Computed values

crystal & functional & valence offset (film less substrate) [eV] & conduction offset (film less substrate) [eV] \\
\hline
trigonal ZrSe$_2$(0001)/rhombohedral MgPSe$_3$(0001) interface & r2SCAN+rVV10 with HSE06 band edges & 0.922 & -1.23 \\